Simulation summary

When TaAg$_3$Se$_3$S [No. 160] is calculated with r2SCAN and r2SCAN+rVV10 (remark: signs depend on the cell's orientation), the electronic contribution to the Pockels coefficient r$_{22}$ is -0.64 pm/V, the electronic contribution to the Pockels coefficient r$_{33}$ is 0.65 pm/V, the electronic contribution to the Pockels coefficient r$_{13}$ is -0.06 pm/V and the electronic contribution to the Pockels coefficient r$_{51}$ is -0.06 pm/V. We ran r2SCAN on ZnGeTeO$_6$ [No. 149] (remark: signs depend on the cell's orientation) and found that its electronic contribution to the Pockels coefficient r$_{22}$ is 0.28 pm/V and its electronic contribution to the Pockels coefficient r$_{41}$ is 0.00 pm/V. When NiHoSb [No. 216] is calculated with r2SCAN (remark: signs depend on the cell's orientation), the electronic contribution to the Pockels coefficient r$_{41}$ is 2.91 pm/V. We ran r2SCAN on ordered Sr$_{0.5}$Ca$_{0.5}$SiP$_2$ [No. 82] (remark: signs depend on the cell's orientation) and found that its electronic contribution to the Pockels coefficient r$_{63}$ is -1.20 pm/V, its electronic contribution to the Pockels coefficient r$_{41}$ is -1.36 pm/V, its electronic contribution to the Pockels coefficient r$_{13}$ is 0.27 pm/V and its electronic contribution to the Pockels coefficient r$_{51}$ is 0.31 pm/V. When ordered In$_{0.5}$Ga$_{0.5}$PS$_4$ [No. 16] is calculated with r2SCAN and r2SCAN+rVV10 (remark: signs depend on the cell's orientation), the electronic contribution to the Pockels coefficient r$_{41}$ is -0.73 pm/V, the electronic contribution to the Pockels coefficient r$_{52}$ is -0.72 pm/V and the electronic contribution to the Pockels coefficient r$_{63}$ is -0.64 pm/V. When Nowotny–Juza ZnLiAs is calculated with r2SCAN (remark: signs depend on the cell's orientation), the electronic contribution to the Pockels coefficient r$_{41}$ is 4.24 pm/V. We ran r2SCAN on GaSm$_3$O$_6$ [No. 36] (remark: signs depend on the cell's orientation) and found that its electronic contribution to the Pockels coefficient r$_{33}$ is 0.54 pm/V, its electronic contribution to the Pockels coefficient r$_{23}$ is -0.28 pm/V, its electronic contribution to the Pockels coefficient r$_{51}$ is -0.35 pm/V, its electronic contribution to the Pockels coefficient r$_{13}$ is -0.36 pm/V and its electronic contribution to the Pockels coefficient r$_{42}$ is -0.27 pm/V. When AgGaS2 [Pna21] is calculated with r2SCAN (remark: signs depend on the cell's orientation), the electronic contribution to the Pockels coefficient r$_{33}$ is 2.01 pm/V, the electronic contribution to the Pockels coefficient r$_{13}$ is -0.80 pm/V, the electronic contribution to the Pockels coefficient r$_{23}$ is -0.74 pm/V, the electronic contribution to the Pockels coefficient r$_{51}$ is -0.76 pm/V and the electronic contribution to the Pockels coefficient r$_{42}$ is -0.72 pm/V.